DFT results

compound & space group & system & functional & remark & result & observed \\
\hline
LaCuSb2 & P4/nmm & - & r²SCAN+rVV10 & - & crystal density 7.49 g/cm3 & - \\
Hf6BeGe2 & P-62m & - & r2SCAN & - & crystal density 11.98 g/cm3; energy relative to competing phases 16 meV/atom; cohesive energy 6.02 eV atom⁻¹; total DOS at the Fermi energy 0.84 per eV per atom & - \\
Cs2SeO3 (cesium selenite) & P321 & - & PBEsol & - & crystal density 4.418 g/cm3; ⟨d_NN⟩ 2.200 Å; a 6.604 Å; cell parameter along the c axis 7.817 Å; mean bond length between the Se site and its 3 nearest neighbours 1.714 Å & - \\
Ta7V6 & R-3m & - & r2SCAN & - & crystal density 12.56 g/cm3; energy relative to competing phases 38 meV/atom; cohesive energy 6.50 eV atom⁻¹; total DOS at the Fermi energy 1.09 per eV per atom & - \\
Au2Ag3NiIn2 & Amm2 & - & r2SCAN & - & crystal density 12.04 g/cm3; ⟨d_NN⟩ 2.842 Å; a 4.674 Å; b-axis length 5.781 Å; cell parameter along the c axis 10.27 Å; mean bond length between the Ag site and its 12 nearest neighbours 2.908 Å & - \\
GaGeSi6 & R3 & - & PBEsol & - & crystal density 3.488 g/cm3; ⟨d_NN⟩ 2.368 Å; a 9.588 Å; cell parameter along the c axis 5.577 Å; mean bond length between the Ga site and its 5 nearest neighbours 2.570 Å & - \\
LiGdHg30Se8S24 & Cm & - & r²SCAN+rVV10 & - & crystal density 7.57 g/cm3; energy relative to competing phases 62 meV/atom; cohesive energy 2.23 eV atom⁻¹ & - \\
Ba8ZrNb19O36 & P4/mmm & - & r2SCAN & - & crystal density 6.82 g/cm3; energy relative to competing phases 2 meV/atom; cohesive energy 6.70 eV atom⁻¹; total DOS at the Fermi energy 0.14 per eV per atom & - \\
amorphous Zn74Sn19Ge7 oxide & - & - & r²SCAN+rVV10 & a learned potential made the glass & mass per unit volume 5.716 g/cm3; modulus of elasticity 93.937 GPa; mean number of nearest neighbours around a cation 4.550; mean nearest-neighbour bond distance 1.993 Å; energy of formation ΔE_f -1.619 eV atom⁻¹ & - \\
AgBBr4 & I-4 & - & r2SCAN & - & crystal density 4.11 g/cm3; energy relative to competing phases 20 meV/atom; cohesive energy 2.92 eV atom⁻¹ & - \\
TiNbO4 & I41md & - & r²SCAN+U & - & crystal density 4.97 g/cm3; energy relative to competing phases -11 meV/atom & - \\
InGaTeSe & P-6m2 & - & r²SCAN+rVV10 & - & crystal density 5.43 g/cm3; energy relative to competing phases 25 meV/atom; cohesive energy 3.25 eV atom⁻¹ & - \\
Pb2TiO(SeO3)2ClF & P21 & - & r²SCAN+rVV10 & - & crystal density 5.95 g/cm3; energy relative to competing phases -9 meV/atom; cohesive energy 4.54 eV atom⁻¹ & density = 5.867 g/cm³ (monoclinic, calculated from X-ray cell) \\
rhombohedral bismuth(III) selenide & R-3m & - & r²SCAN+rVV10 & - & crystal density 7.48 g/cm3; energy relative to competing phases -72 meV/atom; cohesive energy 3.08 eV atom⁻¹ & density = 7.27 g/cm³ (solid at its melting point), cohesive energy = 2.62 eV per atom (heats of formation) \\
non-crystalline Y9.5Zr9.5La9.1Hf8.4O63.6 & - & - & r²SCAN+rVV10 & a learned potential made the glass & mass per unit volume 6.462 g/cm3; modulus of elasticity 110.018 GPa; mean number of nearest neighbours around a cation 6.453; mean nearest-neighbour bond distance 2.263 Å; energy of formation ΔE_f -3.758 eV atom⁻¹ & - \\
Nb8Al & C2/m & - & r2SCAN & - & crystal density 7.996 g/cm3; ⟨d_NN⟩ 2.825 Å; a 10.32 Å; b-axis length 9.773 Å; cell parameter along the c axis 3.353 Å; β (conventional cell) 108.9 degrees & - \\
SrCu2SiSe4 & I-42m & - & r²SCAN+rVV10 & - & crystal density 5.16 g/cm3; energy relative to competing phases 47 meV/atom; cohesive energy 4.06 eV atom⁻¹ & - \\
LaAu2ZnAl2 & P-3m1 & - & r2SCAN & - & crystal density 8.958 g/cm3; ⟨d_NN⟩ 2.725 Å; a 4.395 Å; cell parameter along the c axis 7.227 Å; mean bond length between the Al site and its 10 nearest neighbours 2.924 Å & - \\
Mg2Hg2S3Se & R3m & - & HSE06 & - & crystal density 5.163 g/cm3; ⟨d_NN⟩ 2.509 Å; a 4.150 Å; cell parameter along the c axis 40.44 Å; mean bond length between the Hg site and its 4 nearest neighbours 2.583 Å & - \\
PuNiGa & P-62m & - & r2SCAN & - & crystal density 11.7 g/cm3 & - \\
Li2C2 (lithium carbide) & Cmce & - & r2SCAN & - & crystal density 1.34 g/cm3; cohesive energy 4.67 eV atom⁻¹ & Li2C2 (orthorhombic, Immm): density = 1.3 g/cm³ \\
In3As2Te & P-3m1 & - & r²SCAN+rVV10 & - & crystal density 6.98 g/cm3; energy relative to competing phases 109 meV/atom; cohesive energy 3.04 eV atom⁻¹; total DOS at the Fermi energy 0.17 per eV per atom & - \\
(Gd0.625Y0.375)2WO6 & P212121 & statistically disordered mixed crystal & r2SCAN & - & crystal density 7.54 g/cm3; relative excess volume V^E/V_Vegard 0.0 % & - \\
Fe3Al & I4/mmm & - & r2SCAN & - & crystal density 6.66 g/cm3; energy relative to competing phases 30 meV/atom; cohesive energy 4.55 eV atom⁻¹; total DOS at the Fermi energy 0.53 per eV per atom & Fe3Al (ordered bcc, Fm-3m): density = 6.67 g/cm³ \\
non-crystalline germanium-arsenic-selenium (46 at.% Ge, 18 at.% As and 36 at.% Se) & - & - & r²SCAN+rVV10 & a learned potential made the glass & mass per unit volume 4.780 g/cm3; modulus of elasticity 34.414 GPa; mean number of nearest neighbours 3.097; mean nearest-neighbour bond distance 2.460 Å; energy of formation ΔE_f -0.044 eV atom⁻¹ & - \\
non-crystalline In21.7Hf9.5Al6.9O61.9 & - & - & r²SCAN+rVV10 & a learned potential made the glass & volumetric mass density 6.91 g/cm3 & - \\
MgAl2TeSe3 & Cm & - & r²SCAN+rVV10 & - & crystal density 3.94 g/cm3; energy relative to competing phases 30 meV/atom; cohesive energy 3.85 eV atom⁻¹ & - \\
rock salt neptunium monosulfide & - & - & r2SCAN & - & crystal density 9.84 g/cm3; formation enthalpy with spin-orbit coupling -1.877 eV atom⁻¹ & - \\
Gd16MnSi7O40 & P1 & - & r2SCAN & - & crystal density 6.78 g/cm3; energy relative to competing phases 19 meV/atom; cohesive energy 6.84 eV atom⁻¹ & - \\
Ge17Se2 & R-3m & - & PBEsol & - & crystal density 5.24 g/cm3; total DOS at the Fermi energy 0.01 per eV per atom & - \\
amorphous tungsten-silicon-phosphorus (70 at.% W, 16 at.% Si and 14 at.% P) & - & - & r2SCAN & a learned potential made the glass & mass per unit volume 15.023 g/cm3; mean number of nearest neighbours 11.763; mean nearest-neighbour bond distance 2.783 Å; energy of formation ΔE_f 0.103 eV atom⁻¹ & - \\
GaTaO4 (gallium tantalate) & I41/a & - & r2SCAN & - & crystal density 8.74 g/cm3; cohesive energy 6.35 eV atom⁻¹ & - \\